First-principles data

We ran DFT (r2SCAN) on InPdIrZr in F-43m and found that its interband ε2 (0.5 eV) is 61, its interband ε2 (0.75 eV) is 61, its interband ε2 (1 eV) is 32, its interband ε2 (1.25 eV) is 13, its interband ε2 (1.5 eV) is 8.0 and its interband ε2 (2 eV) is 13.
We ran DFT (r2SCAN) on Pd2PrSi in Pnma and found that its interband ε2 (3 eV) is 12 and its interband ε2 (5 eV) is 7.8.
We ran DFT (r2SCAN) on Au5InGa in P4/mmm and found that its interband ε2 (3 eV) is 6.3 and its interband ε2 (5 eV) is 4.8.
We ran DFT (r2SCAN) on Na2YF6 in P-62m and found that its interband ε2 (0.5 eV) is 9.8, its interband ε2 (0.75 eV) is 7.5, its interband ε2 (1 eV) is 4.7, its interband ε2 (1.25 eV) is 0.91, its interband ε2 (1.5 eV) is 0.34 and its interband ε2 (2 eV) is 0.15.
When Ca3Pt8As in R3m is calculated with DFT (r2SCAN), the interband ε2 (3 eV) is 12 and the interband ε2 (5 eV) is 6.1.
When AuCuLa in P-6m2 is calculated with DFT (r2SCAN), the interband ε2 (0.5 eV) is 58, the interband ε2 (0.75 eV) is 52, the interband ε2 (1 eV) is 44, the interband ε2 (1.25 eV) is 39, the interband ε2 (1.5 eV) is 19 and the interband ε2 (2 eV) is 6.1.
We ran DFT (r2SCAN) on CuBaAs2 in Cmcm and found that its interband ε2 (0.5 eV) is 39, its interband ε2 (0.75 eV) is 17, its interband ε2 (1 eV) is 7.8, its interband ε2 (1.25 eV) is 6.9, its interband ε2 (1.5 eV) is 6.5 and its interband ε2 (2 eV) is 7.7.
We ran r²SCAN+rVV10 on RhNbTe5 in Cmcm and found that its interband ε2 (3 eV) is 13 and its interband ε2 (5 eV) is 7.0.
When GaZnPtSr in R3m is calculated with DFT (r2SCAN), the interband ε2 (3 eV) is 3.2 and the interband ε2 (5 eV) is 4.7.
We ran DFT (r2SCAN) on SrMg2ZnIn in I4mm and found that its interband ε2 (0.5 eV) is 37, its interband ε2 (0.75 eV) is 19, its interband ε2 (1 eV) is 14, its interband ε2 (1.25 eV) is 13, its interband ε2 (1.5 eV) is 13 and its interband ε2 (2 eV) is 13.
We ran DFT (r2SCAN) on InTaZr2 in P4/mmm and found that its interband ε2 (3 eV) is 19 and its interband ε2 (5 eV) is 14.
We ran DFT (r2SCAN) on Ti4Nb5In2 in C2/m and found that its interband ε2 (0.5 eV) is 106, its interband ε2 (0.75 eV) is 66, its interband ε2 (1 eV) is 51, its interband ε2 (1.25 eV) is 41, its interband ε2 (1.5 eV) is 32 and its interband ε2 (2 eV) is 24.
When PdNi2Fe3 in Cmmm is calculated with DFT (r2SCAN), the interband ε2 (3 eV) is 16 and the interband ε2 (5 eV) is 5.6.
We ran DFT (r2SCAN) on Pd8Sc2Si in Immm and found that its interband ε2 (3 eV) is 16 and its interband ε2 (5 eV) is 8.2.
We ran DFT (r2SCAN) on ruthenium monohydride in Fm-3m and found that its interband ε2 (0.5 eV) is 56, its interband ε2 (0.75 eV) is 61, its interband ε2 (1 eV) is 38, its interband ε2 (1.25 eV) is 31, its interband ε2 (1.5 eV) is 27 and its interband ε2 (2 eV) is 27.
When TiSiTe in P4/nmm is calculated with r²SCAN+rVV10, the interband ε2 (3 eV) is 15 and the interband ε2 (5 eV) is 12.
When NiBaSi2 in Pmmn is calculated with DFT (r2SCAN), the interband ε2 (0.5 eV) is 28, the interband ε2 (0.75 eV) is 14, the interband ε2 (1 eV) is 9.8, the interband ε2 (1.25 eV) is 10, the interband ε2 (1.5 eV) is 9.9 and the interband ε2 (2 eV) is 14.
When PtSc2Si in Amm2 is calculated with DFT (r2SCAN), the interband ε2 (0.5 eV) is 14, the interband ε2 (0.75 eV) is 27, the interband ε2 (1 eV) is 39, the interband ε2 (1.25 eV) is 30, the interband ε2 (1.5 eV) is 20 and the interband ε2 (2 eV) is 20.
When Zn3Pd2La2 in C2/m is calculated with DFT (r2SCAN), the interband ε2 (0.5 eV) is 62, the interband ε2 (0.75 eV) is 49, the interband ε2 (1 eV) is 38, the interband ε2 (1.25 eV) is 32, the interband ε2 (1.5 eV) is 26 and the interband ε2 (2 eV) is 18.
We ran DFT (r2SCAN) on GaRu5Nb2B2 in P4/mbm and found that its interband ε2 (3 eV) is 25 and its interband ε2 (5 eV) is 14.
We ran DFT (r2SCAN) on Ga4Ta2Hf in I4/mmm and found that its interband ε2 (0.5 eV) is 59, its interband ε2 (0.75 eV) is 50, its interband ε2 (1 eV) is 33, its interband ε2 (1.25 eV) is 30, its interband ε2 (1.5 eV) is 28 and its interband ε2 (2 eV) is 21.
When AlRh2Mg in Fm-3m is calculated with DFT (r2SCAN), the interband ε2 (3 eV) is 11 and the interband ε2 (5 eV) is 4.3.
When Y5CaTe6 in C2/m is calculated with r²SCAN+rVV10, the interband ε2 (0.5 eV) is 36, the interband ε2 (0.75 eV) is 7.8, the interband ε2 (1 eV) is 3.4, the interband ε2 (1.25 eV) is 2.2, the interband ε2 (1.5 eV) is 1.9 and the interband ε2 (2 eV) is 2.2.
When Zn5RhSr2 in I4mm is calculated with DFT (r2SCAN), the interband ε2 (3 eV) is 5.9 and the interband ε2 (5 eV) is 3.5.